DFT results

When amorphous Al74Hf26 oxide is calculated with r2SCAN+rVV10 (remark: a learned potential made the glass), the vibrational entropy at 300 K is 1.83 k_B per atom and the zero-point energy is 84.3 meV/atom.